Simulation summary

PBEsol+DMFT gives PdAu2Ta (space group Pmmn) a maximum PM-phase persistent d-shell moment of 0.000 Bohr magnetons, a maximum short-time (τ = 0) d-shell moment of 0.775 Bohr magnetons and a quasiparticle mass enhancement factor m*/m_b of 1.005.

PBEsol+DMFT gives In2Au3Co (space group Cm) a maximum PM-phase persistent d-shell moment of 0.830 Bohr magnetons, a maximum short-time (τ = 0) d-shell moment of 1.565 Bohr magnetons and a quasiparticle mass enhancement factor m*/m_b of 1.914.

PBEsol+DMFT predicts that CrTa2Ba3O9 (space group P-3m1) (uniaxial strain ε = -2% along [0001]) has a maximum PM-phase persistent d-shell moment of 2.772 Bohr magnetons and a maximum short-time (τ = 0) d-shell moment of 2.933 Bohr magnetons.

PBEsol+DMFT predicts that MoW2GeC4 (space group P3m1) has a maximum PM-phase persistent d-shell moment of 0.197 Bohr magnetons, a maximum short-time (τ = 0) d-shell moment of 1.763 Bohr magnetons and a quasiparticle mass enhancement factor m*/m_b of 1.071.

PBEsol+DMFT predicts that Sn2InFe3 (space group P6/mmm) (remark: not the ground state) has a maximum PM-phase persistent d-shell moment of 1.508 Bohr magnetons, a maximum short-time (τ = 0) d-shell moment of 2.151 Bohr magnetons and a quasiparticle mass enhancement factor m*/m_b of 3.846.

PBEsol+DMFT predicts that AlMnAg2S4 (space group C2) has a maximum PM-phase persistent d-shell moment of 4.254 Bohr magnetons and a maximum short-time (τ = 0) d-shell moment of 4.341 Bohr magnetons.

PBEsol+DMFT gives lithium on the gallium site (Li_{Ga}) in ordered Fe2Ga0.5Al2.5 (space group P4/mmm) (sublattice concentration 1/4) a maximum PM-phase persistent d-shell moment of 0.664 Bohr magnetons and a maximum short-time (τ = 0) d-shell moment of 1.757 Bohr magnetons.

PBEsol+DMFT gives Ti2MnSe3S3 (space group Cm) a maximum PM-phase persistent d-shell moment of 3.053 Bohr magnetons and a maximum short-time (τ = 0) d-shell moment of 3.302 Bohr magnetons.

PBEsol+DMFT gives Mn3N2 (space group P4/mmm) a maximum PM-phase persistent d-shell moment of 4.196 Bohr magnetons and a maximum short-time (τ = 0) d-shell moment of 4.300 Bohr magnetons.

PBEsol+DMFT predicts that AgMo3O8 (space group C2/m) has a maximum PM-phase persistent d-shell moment of 0.776 Bohr magnetons, a maximum short-time (τ = 0) d-shell moment of 1.799 Bohr magnetons and a quasiparticle mass enhancement factor m*/m_b of 1.675.

PBEsol+DMFT predicts that lithium on the silver site (Li_{Ag}) in In2AgNb (space group P4/mmm) (sublattice concentration 1/8) has a maximum PM-phase persistent d-shell moment of 0.106 Bohr magnetons and a maximum short-time (τ = 0) d-shell moment of 1.776 Bohr magnetons.

PBEsol+DMFT predicts that InNiRhCd (space group F-43m) has a maximum PM-phase persistent d-shell moment of 0.108 Bohr magnetons, a maximum short-time (τ = 0) d-shell moment of 1.090 Bohr magnetons and a quasiparticle mass enhancement factor m*/m_b of 1.316.